Simulation summary

[HSE06] SrPbAl4O14B4 (R-3): calculated lowest direct bandgap = 6.10 eV
[G0W0 from r2SCAN] Cs2Ba3P4O14 (P212121), based on the r2SCAN crystal structure: calculated lowest direct bandgap = 8.02 eV
[HSE06] delafossite CuLaO2: calculated lowest direct bandgap = 3.94 eV
[HSE06] RaTlNaO3 (C2/c): calculated lowest direct bandgap = 2.24 eV, calculated band gap in the presence of spin-orbit coupling = 2.23 eV, calculated direct gap E_g,dir with spin-orbit coupling included = 2.23 eV
[r2SCAN] Na2Sr(CO3)2 (R-3): calculated lowest direct bandgap = 5.32 eV
[HSE06] RhCa2N2 (C2/m): calculated lowest direct bandgap = 0.24 eV
[HSE06] Rb6O2Se (C2/m): calculated lowest direct bandgap = 1.48 eV, calculated band gap in the presence of spin-orbit coupling = 1.44 eV
[HSE06] Sc2LaNa3Se6 (C2/m): calculated lowest direct bandgap = 2.90 eV, calculated band gap in the presence of spin-orbit coupling = 2.31 eV, calculated direct gap E_g,dir with spin-orbit coupling included = 2.86 eV